Crystal, Space group, Method, Result
Sr6MgRu2O12, C2/m, r²SCAN, elastic tensor component C46 0.0 GPa
La6SiAs2Se3, C2/m, r2SCAN+rVV10, elastic tensor component C46 -9.9 GPa
Hf2ZrSn, Cmcm, r²SCAN, elastic tensor component C44 46.6 GPa; elastic tensor component C55 103 GPa; elastic tensor component C66 48.0 GPa
BaEr2Te4, Pnma, r2SCAN+rVV10, elastic tensor component C44 29.7 GPa; elastic tensor component C55 19.7 GPa; elastic tensor component C66 24.5 GPa